Simulation summary

At the DFT (r2SCAN) level, Sc4AlB6 [Cmmm, #65] (spin-orbit: if heavy) shows a r2SCAN electron-phonon resistivity at 300 K in the lowest-resistivity direction, including any SOC correction of 13.95 μΩ cm, a r2SCAN electrical resistivity anisotropy ratio (max/min, including any SOC correction) of 5.27, an electron-phonon resistivity at 77 K in the Ziman approximation of 0.82 μΩ cm, a phonon-limited TCR at 300 K (r2SCAN, including any SOC correction) of 0.523 % per K, a r2SCAN Drude scattering time τ of electrons at 300 K, including any SOC correction of 17.0 fs and an unscreened plasma frequency (r2SCAN, spin-orbit corrected where applicable) of 3.59 eV. At the DFT (r2SCAN) level, Ta6Cu8Be15 [Fm-3m, #225] shows a Ta 5d partial density of states at the Fermi level per eV per Ta atom of 0.48 and a Cu 3d partial density of states at the Fermi level per eV per Cu atom of 0.084.